First-principles data

We ran HSE06+SOC on conduction-band electrons in SrTiGeO5 (No. 14) and found that its S at carrier concentration 1e+18 cm⁻³ and T = 300 K is -540 μV K⁻¹, its S at carrier concentration 1e+19 cm⁻³ and T = 300 K is -345 μV K⁻¹, its S at carrier concentration 1e+20 cm⁻³ and T = 300 K is -172 μV K⁻¹ and its S at carrier concentration 1e+21 cm⁻³ and T = 300 K is -75 μV K⁻¹.
We ran HSE06+SOC on holes in the valence band of TiSn2O6 (No. 136) and found that its S at carrier concentration 1e+18 cm⁻³ and T = 300 K is 548 μV K⁻¹, its S at carrier concentration 1e+19 cm⁻³ and T = 300 K is 351 μV K⁻¹, its S at carrier concentration 1e+20 cm⁻³ and T = 300 K is 166 μV K⁻¹ and its S at carrier concentration 1e+21 cm⁻³ and T = 300 K is 40 μV K⁻¹.
When electrons in UOF4 (R3m) is calculated with HSE06+SOC (remark: The electrons are so heavy that they may hop rather than move in bands, which the calculation assumes), the S at carrier concentration 1e+18 cm⁻³ and T = 300 K is -793 μV K⁻¹, the S at carrier concentration 1e+19 cm⁻³ and T = 300 K is -595 μV K⁻¹, the S at carrier concentration 1e+20 cm⁻³ and T = 300 K is -397 μV K⁻¹ and the S at carrier concentration 1e+21 cm⁻³ and T = 300 K is -201 μV K⁻¹.
When holes in the valence band of BaSrBi2O6 (No. 4) is calculated with HSE06+SOC, the S at carrier concentration 1e+18 cm⁻³ and T = 300 K is 629 μV K⁻¹, the S at carrier concentration 1e+19 cm⁻³ and T = 300 K is 431 μV K⁻¹, the S at carrier concentration 1e+20 cm⁻³ and T = 300 K is 233 μV K⁻¹ and the S at carrier concentration 1e+21 cm⁻³ and T = 300 K is 73 μV K⁻¹.
When holes in the valence band of CaHgO2 (No. 166) is calculated with r2SCAN+SOC, the S at carrier concentration 1e+18 cm⁻³ and T = 300 K is 555 μV K⁻¹, the S at carrier concentration 1e+19 cm⁻³ and T = 300 K is 360 μV K⁻¹, the S at carrier concentration 1e+20 cm⁻³ and T = 300 K is 184 μV K⁻¹ and the S at carrier concentration 1e+21 cm⁻³ and T = 300 K is 82 μV K⁻¹.
When conduction-band electrons in Na2B12H12 (No. 14) is calculated with HSE06+SOC, the S at carrier concentration 1e+18 cm⁻³ and T = 300 K is -418 μV K⁻¹, the S at carrier concentration 1e+19 cm⁻³ and T = 300 K is -226 μV K⁻¹ and the S at carrier concentration 1e+20 cm⁻³ and T = 300 K is -75 μV K⁻¹.
We ran r2SCAN+SOC on conduction-band electrons in Al2BiAs (No. 122) (remark: The undoped crystal's own electrons and holes change the coefficient by 10 μV/K or more up to 10¹⁸ per cm³ at 900 K, and the second set's often at heavier doping and lower temperature too. Those values hang on the gap, and on giving electrons and holes the same relaxation time. r2SCAN usually makes a gap too narrow. HSE06 gives these bands a gap of 1.08 eV) and found that its S at carrier concentration 1e+18 cm⁻³ and T = 300 K is -360 μV K⁻¹, its S at carrier concentration 1e+19 cm⁻³ and T = 300 K is -227 μV K⁻¹, its S at carrier concentration 1e+20 cm⁻³ and T = 300 K is -101 μV K⁻¹ and its S at carrier concentration 1e+21 cm⁻³ and T = 300 K is -42 μV K⁻¹.
When electrons in YBO3 (Cmcm) is calculated with r2SCAN+SOC, the S at carrier concentration 1e+18 cm⁻³ and T = 300 K is -654 μV K⁻¹, the S at carrier concentration 1e+19 cm⁻³ and T = 300 K is -455 μV K⁻¹, the S at carrier concentration 1e+20 cm⁻³ and T = 300 K is -258 μV K⁻¹ and the S at carrier concentration 1e+21 cm⁻³ and T = 300 K is -83 μV K⁻¹.
We ran HSE06+SOC on conduction-band electrons in C6H3CsN2O6 (No. 2) and found that its S at carrier concentration 1e+18 cm⁻³ and T = 300 K is -660 μV K⁻¹, its S at carrier concentration 1e+19 cm⁻³ and T = 300 K is -462 μV K⁻¹, its S at carrier concentration 1e+20 cm⁻³ and T = 300 K is -267 μV K⁻¹ and its S at carrier concentration 1e+21 cm⁻³ and T = 300 K is -87 μV K⁻¹.
We ran HSE06+SOC on conduction-band electrons in Mg2ZnCrN4 (No. 121) and found that its S at carrier concentration 1e+18 cm⁻³ and T = 300 K is -502 μV K⁻¹, its S at carrier concentration 1e+19 cm⁻³ and T = 300 K is -306 μV K⁻¹, its S at carrier concentration 1e+20 cm⁻³ and T = 300 K is -133 μV K⁻¹ and its S at carrier concentration 1e+21 cm⁻³ and T = 300 K is -42 μV K⁻¹.
When conduction-band electrons in BaSr(SeO4)2 (No. 148) is calculated with HSE06+SOC, the S at carrier concentration 1e+18 cm⁻³ and T = 300 K is -408 μV K⁻¹, the S at carrier concentration 1e+19 cm⁻³ and T = 300 K is -217 μV K⁻¹ and the S at carrier concentration 1e+20 cm⁻³ and T = 300 K is -71 μV K⁻¹.
When conduction-band electrons in Ba3PdAl10O20 (No. 12) is calculated with r2SCAN+SOC (remark: The electrons are so heavy that they may hop rather than move in bands, which the calculation assumes), the S at carrier concentration 1e+18 cm⁻³ and T = 300 K is -732 μV K⁻¹, the S at carrier concentration 1e+19 cm⁻³ and T = 300 K is -534 μV K⁻¹, the S at carrier concentration 1e+20 cm⁻³ and T = 300 K is -334 μV K⁻¹ and the S at carrier concentration 1e+21 cm⁻³ and T = 300 K is -118 μV K⁻¹.
When conduction-band electrons in Ba3SeS2 (No. 164) is calculated with r2SCAN+SOC, the S at carrier concentration 1e+18 cm⁻³ and T = 300 K is -502 μV K⁻¹, the S at carrier concentration 1e+19 cm⁻³ and T = 300 K is -306 μV K⁻¹, the S at carrier concentration 1e+20 cm⁻³ and T = 300 K is -129 μV K⁻¹ and the S at carrier concentration 1e+21 cm⁻³ and T = 300 K is -33 μV K⁻¹.
When holes in the valence band of wurtzite GaSb (No. 186) is calculated with HSE06+SOC, the S at carrier concentration 1e+18 cm⁻³ and T = 300 K is 288 μV K⁻¹, the S at carrier concentration 1e+19 cm⁻³ and T = 300 K is 135 μV K⁻¹ and the S at carrier concentration 1e+20 cm⁻³ and T = 300 K is 66 μV K⁻¹.
When holes in the valence band of LiAlP2S6 (No. 15) is calculated with HSE06+SOC, the S at carrier concentration 1e+18 cm⁻³ and T = 300 K is 650 μV K⁻¹, the S at carrier concentration 1e+19 cm⁻³ and T = 300 K is 452 μV K⁻¹, the S at carrier concentration 1e+20 cm⁻³ and T = 300 K is 257 μV K⁻¹ and the S at carrier concentration 1e+21 cm⁻³ and T = 300 K is 82 μV K⁻¹.
We ran r2SCAN+SOC on conduction-band electrons in ZnBeGe2N4 (No. 82) and found that its S at carrier concentration 1e+18 cm⁻³ and T = 300 K is -322 μV K⁻¹, its S at carrier concentration 1e+19 cm⁻³ and T = 300 K is -143 μV K⁻¹ and its S at carrier concentration 1e+20 cm⁻³ and T = 300 K is -39 μV K⁻¹.
When holes in La4SiO8 (Pnma) is calculated with r2SCAN+SOC, the S at carrier concentration 1e+18 cm⁻³ and T = 300 K is 702 μV K⁻¹, the S at carrier concentration 1e+19 cm⁻³ and T = 300 K is 504 μV K⁻¹, the S at carrier concentration 1e+20 cm⁻³ and T = 300 K is 306 μV K⁻¹ and the S at carrier concentration 1e+21 cm⁻³ and T = 300 K is 116 μV K⁻¹.
When holes in Sr2C3 (Fdd2) is calculated with r2SCAN+SOC (remark: The undoped crystal's own electrons and holes change the coefficient by 10 μV/K or more up to 10¹⁸ per cm³ at 900 K, and the second set's often at heavier doping and lower temperature too. Those values hang on the gap, and on giving electrons and holes the same relaxation time. r2SCAN usually makes a gap too narrow. HSE06 gives these bands a gap of 1.70 eV), the S at carrier concentration 1e+18 cm⁻³ and T = 300 K is 567 μV K⁻¹, the S at carrier concentration 1e+19 cm⁻³ and T = 300 K is 371 μV K⁻¹, the S at carrier concentration 1e+20 cm⁻³ and T = 300 K is 189 μV K⁻¹ and the S at carrier concentration 1e+21 cm⁻³ and T = 300 K is 62 μV K⁻¹.
When conduction-band electrons in ZnIn2Se3S (No. 1) is calculated with r2SCAN+SOC, the S at carrier concentration 1e+18 cm⁻³ and T = 300 K is -266 μV K⁻¹, the S at carrier concentration 1e+19 cm⁻³ and T = 300 K is -102 μV K⁻¹ and the S at carrier concentration 1e+20 cm⁻³ and T = 300 K is -28 μV K⁻¹.
When conduction-band electrons in SrCa5Se6 (No. 12) is calculated with HSE06+SOC, the S at carrier concentration 1e+18 cm⁻³ and T = 300 K is -489 μV K⁻¹, the S at carrier concentration 1e+19 cm⁻³ and T = 300 K is -294 μV K⁻¹, the S at carrier concentration 1e+20 cm⁻³ and T = 300 K is -120 μV K⁻¹ and the S at carrier concentration 1e+21 cm⁻³ and T = 300 K is -28 μV K⁻¹.
We ran r2SCAN+SOC on holes in the valence band of Pb3GeO5 (No. 4) and found that its S at carrier concentration 1e+18 cm⁻³ and T = 300 K is 587 μV K⁻¹, its S at carrier concentration 1e+19 cm⁻³ and T = 300 K is 390 μV K⁻¹, its S at carrier concentration 1e+20 cm⁻³ and T = 300 K is 206 μV K⁻¹ and its S at carrier concentration 1e+21 cm⁻³ and T = 300 K is 72 μV K⁻¹.
When electrons in Ba3Ta2O8 (R-3m) is calculated with r2SCAN+SOC, the S at carrier concentration 1e+18 cm⁻³ and T = 300 K is -392 μV K⁻¹, the S at carrier concentration 1e+19 cm⁻³ and T = 300 K is -202 μV K⁻¹ and the S at carrier concentration 1e+20 cm⁻³ and T = 300 K is -63 μV K⁻¹.
We ran HSE06+SOC on conduction-band electrons in indium β-alumina (InAl11O17) and found that its S at carrier concentration 1e+18 cm⁻³ and T = 300 K is -656 μV K⁻¹, its S at carrier concentration 1e+19 cm⁻³ and T = 300 K is -458 μV K⁻¹, its S at carrier concentration 1e+20 cm⁻³ and T = 300 K is -260 μV K⁻¹ and its S at carrier concentration 1e+21 cm⁻³ and T = 300 K is -70 μV K⁻¹.
When holes in the valence band of MgCN2 (No. 194) is calculated with HSE06+SOC, the S at carrier concentration 1e+18 cm⁻³ and T = 300 K is 642 μV K⁻¹, the S at carrier concentration 1e+19 cm⁻³ and T = 300 K is 445 μV K⁻¹, the S at carrier concentration 1e+20 cm⁻³ and T = 300 K is 251 μV K⁻¹ and the S at carrier concentration 1e+21 cm⁻³ and T = 300 K is 96 μV K⁻¹.
We ran HSE06+SOC on holes in Na3Bi (Fm-3m) and found that its S at carrier concentration 1e+18 cm⁻³ and T = 300 K is -48 μV K⁻¹, its S at carrier concentration 1e+19 cm⁻³ and T = 300 K is 123 μV K⁻¹, its S at carrier concentration 1e+20 cm⁻³ and T = 300 K is 127 μV K⁻¹ and its S at carrier concentration 1e+21 cm⁻³ and T = 300 K is 43 μV K⁻¹.
When conduction-band electrons in CdSbS2Br (No. 12) is calculated with r2SCAN+SOC, the S at carrier concentration 1e+18 cm⁻³ and T = 300 K is -531 μV K⁻¹, the S at carrier concentration 1e+19 cm⁻³ and T = 300 K is -336 μV K⁻¹, the S at carrier concentration 1e+20 cm⁻³ and T = 300 K is -159 μV K⁻¹ and the S at carrier concentration 1e+21 cm⁻³ and T = 300 K is -16 μV K⁻¹.
When electrons in Pd2OF2 (I41/amd) is calculated with HSE06+SOC, the S at carrier concentration 1e+18 cm⁻³ and T = 300 K is -719 μV K⁻¹, the S at carrier concentration 1e+19 cm⁻³ and T = 300 K is -520 μV K⁻¹, the S at carrier concentration 1e+20 cm⁻³ and T = 300 K is -321 μV K⁻¹ and the S at carrier concentration 1e+21 cm⁻³ and T = 300 K is -122 μV K⁻¹.
We ran r2SCAN+SOC on conduction-band electrons in Cs2H6TeO6Cl2 (No. 14) and found that its S at carrier concentration 1e+18 cm⁻³ and T = 300 K is -475 μV K⁻¹, its S at carrier concentration 1e+19 cm⁻³ and T = 300 K is -281 μV K⁻¹ and its S at carrier concentration 1e+20 cm⁻³ and T = 300 K is -114 μV K⁻¹.
We ran HSE06+SOC on holes in the valence band of Ag2Ta4O11 (No. 167) and found that its S at carrier concentration 1e+18 cm⁻³ and T = 300 K is 717 μV K⁻¹, its S at carrier concentration 1e+19 cm⁻³ and T = 300 K is 519 μV K⁻¹, its S at carrier concentration 1e+20 cm⁻³ and T = 300 K is 322 μV K⁻¹ and its S at carrier concentration 1e+21 cm⁻³ and T = 300 K is 132 μV K⁻¹.
We ran HSE06+SOC on holes in the valence band of AlPS4 (No. 23) and found that its S at carrier concentration 1e+18 cm⁻³ and T = 300 K is 636 μV K⁻¹, its S at carrier concentration 1e+19 cm⁻³ and T = 300 K is 439 μV K⁻¹, its S at carrier concentration 1e+20 cm⁻³ and T = 300 K is 247 μV K⁻¹ and its S at carrier concentration 1e+21 cm⁻³ and T = 300 K is 88 μV K⁻¹.
When holes in the valence band of Ca(OH)2-II is calculated with r2SCAN+SOC, the S at carrier concentration 1e+18 cm⁻³ and T = 300 K is 730 μV K⁻¹, the S at carrier concentration 1e+19 cm⁻³ and T = 300 K is 532 μV K⁻¹, the S at carrier concentration 1e+20 cm⁻³ and T = 300 K is 336 μV K⁻¹ and the S at carrier concentration 1e+21 cm⁻³ and T = 300 K is 154 μV K⁻¹.
When holes in Bi4SnTe7 (P-3m1) is calculated with HSE06+SOC, the S at carrier concentration 1e+18 cm⁻³ and T = 300 K is 111 μV K⁻¹, the S at carrier concentration 1e+19 cm⁻³ and T = 300 K is 229 μV K⁻¹ and the S at carrier concentration 1e+20 cm⁻³ and T = 300 K is 106 μV K⁻¹.